| Formula | Symmetry | Functional | Result |
|---|---|---|---|
| C1 Cr1 Ga1 Ta1 | P63mc | r²SCAN | unscreened Drude plasma energy 2.67 eV; minimum unscreened plasma energy over polarizations 1.06 eV; lowest volume plasmon energy E_p 20.23 eV; fraction of incident sunlight absorbed by an opaque specimen 46 %; visible light transmittance of a 10 nm film 21 %; width of the hyperbolic region 0.00 eV |
| C1 Hf3 N3 Zr1 | Pm-3m | r²SCAN | unscreened Drude plasma energy 7.42 eV; lowest volume plasmon energy E_p 2.83 eV; transparency bandwidth above the plasmon resonance 0.00 eV; −ε′/ε″ (633 nm) 3.5; fraction of incident sunlight absorbed by an opaque specimen 21 %; visible light transmittance of a 10 nm film 69 % |
| Nb14 Ta1 Zn1 | P4/mmm | r²SCAN | unscreened Drude plasma energy 5.71 eV; lowest volume plasmon energy E_p 11.91 eV; −ε′/ε″ (633 nm) 0.59; fraction of incident sunlight absorbed by an opaque specimen 30 %; visible light transmittance of a 10 nm film 22 %; width of the hyperbolic region 0.00 eV |
| Cu1 Sm1 Sn1 | P63/mmc | r²SCAN | unscreened Drude plasma energy 2.88 eV; minimum unscreened plasma energy over polarizations 1.99 eV; lowest volume plasmon energy E_p 13.18 eV; −ε′/ε″ (633 nm) 0.30; fraction of incident sunlight absorbed by an opaque specimen 49 %; visible light transmittance of a 10 nm film 41 % |
| K1 Nb4 O6 | P4/mmm | r²SCAN | unscreened Drude plasma energy 3.48 eV; lowest volume plasmon energy E_p 12.62 eV; fraction of incident sunlight absorbed by an opaque specimen 59 %; visible light transmittance of a 10 nm film 37 %; width of the hyperbolic region 0.00 eV; mean imaginary part of the interband dielectric function from 800 to 2500 nm 6.8 |
| Ru1 S6 Ta3 | P6322 | r²SCAN | unscreened Drude plasma energy 1.89 eV; minimum unscreened plasma energy over polarizations 1.44 eV; lowest volume plasmon energy E_p 22.51 eV; fraction of incident sunlight absorbed by an opaque specimen 60 %; visible light transmittance of a 10 nm film 41 %; width of the hyperbolic region 0.00 eV |
| LaAg3Zn2 | Cmcm | r²SCAN | unscreened Drude plasma energy 3.62 eV; minimum unscreened plasma energy over polarizations 3.28 eV; lowest volume plasmon energy E_p 9.79 eV; −ε′/ε″ (633 nm) 0.50; fraction of incident sunlight absorbed by an opaque specimen 34 %; visible light transmittance of a 10 nm film 27 % |
| YMnCuGe2 | I-4m2 | r²SCAN | unscreened Drude plasma energy 3.79 eV; minimum unscreened plasma energy over polarizations 3.65 eV; lowest volume plasmon energy E_p 15.91 eV; fraction of incident sunlight absorbed by an opaque specimen 49 %; visible light transmittance of a 10 nm film 29 %; width of the hyperbolic region 0.00 eV |